DFT results

* Na2Co2PtTe6 [P-31m]: r²SCAN cell volume V (11 atoms) 292.5 Å³
* rhombohedral CoZrF₆: r²SCAN unit-cell volume (hexagonal axes) 359.3 Å³, number of formula units Z 3
* Mn₂RhCo [Fm3̄m]: PBEsol unit cell volume (Z = 4) 196.5 Å³, volume per atom 12.28 Å³
* La₃CoAl₃Si₂ [P6̄2m]: PET-OMat-S (machine-learned potential) volume of the conventional unit cell 192.9 Å³, number of formula units Z 1, volume per atom 21.43 Å³